DFT results

trigonal MgTi(BO<sub>3</sub>)<sub>2</sub> (P-31c) was studied in r²SCAN+U, where its crystal density equals 3.42 g/cm³.